Computed values

AlLa$_3$Zn$_2$ (space group P4/mmm) by r2SCAN meta-GGA => energy above the ground-state hull 31 meV atom⁻¹, cohesive energy of the solid 3.40 eV atom⁻¹, total density of states (TDOS) at E$_F$ 0.95 per eV per atom, γ$_{band}$ 13.38 mJ/(mol K²), ρ$_{calc}$ 5.92 g/cm³
CuPt$_4$ (space group I4/m) by r2SCAN meta-GGA => energy above the ground-state hull 32 meV atom⁻¹, cohesive energy of the solid 5.41 eV atom⁻¹, total density of states (TDOS) at E$_F$ 1.30 per eV per atom, γ$_{band}$ 15.30 mJ/(mol K²), ρ$_{calc}$ 19.16 g/cm³, formation enthalpy with spin-orbit coupling -0.082 eV atom⁻¹
AlInSe$_3$TeZn (space group P1) by r2SCAN+rVV10 => C$_V$ at 50 K 63.7 J/(mol K), C$_V$ at 100 K 115.5 J/(mol K), C$_V$ at 200 K 152.6 J/(mol K), C$_V$ at 298 K 163.8 J/(mol K), C$_V$ at 600 K 171.5 J/(mol K), C$_V$ at 1000 K 173.6 J/(mol K)
AgBa$_4$NiO$_8$ (space group Cmmm), under uniaxial strain of -2% in the [100] direction by PBEsol+DMFT => γ 3.96 mJ/(mol K²)